Formula	Symmetry	Method	Result
Tb2OS2	P21/c	r2SCAN meta-GGA	root mean square displacement (RMSD) of S along the crystallographic a axis at 298 K 0.085 Å; rms displacement u$_{rms}$ of S along [010] at T = 298 K 0.083 Å; r.m.s. amplitude of thermal vibration of S along the c-axis at T = 298 K 0.085 Å
BaYInO4	P21/c	r2SCAN meta-GGA	root mean square displacement (RMSD) of Ba along the crystallographic a axis at 298 K 0.090 Å; rms displacement u$_{rms}$ of Ba along [010] at T = 298 K 0.083 Å; r.m.s. amplitude of thermal vibration of Ba along the c-axis at T = 298 K 0.091 Å; root mean square displacement (RMSD) of Y along the crystallographic a axis at 298 K 0.067 Å; rms displacement u$_{rms}$ of Y along [010] at T = 298 K 0.067 Å; r.m.s. amplitude of thermal vibration of Y along the c-axis at T = 298 K 0.078 Å
CaYAgTe$_{2}$Se	Cmcm	r2SCAN+rVV10	root mean square displacement (RMSD) of Se along the crystallographic a axis at 298 K 0.099 Å; rms displacement u$_{rms}$ of Se along [010] at T = 298 K 0.104 Å; r.m.s. amplitude of thermal vibration of Se along the c-axis at T = 298 K 0.100 Å
Na$_{2}$Ti$_{3}$Cl$_{8}$	C2/m	r2SCAN+U	root mean square displacement (RMSD) of Na along the crystallographic a axis at 298 K 0.166 Å; rms displacement u$_{rms}$ of Na along [010] at T = 298 K 0.167 Å; r.m.s. amplitude of thermal vibration of Na along the c-axis at T = 298 K 0.156 Å; root mean square displacement (RMSD) of Ti along the crystallographic a axis at 298 K 0.122 Å; rms displacement u$_{rms}$ of Ti along [010] at T = 298 K 0.123 Å; r.m.s. amplitude of thermal vibration of Ti along the c-axis at T = 298 K 0.126 Å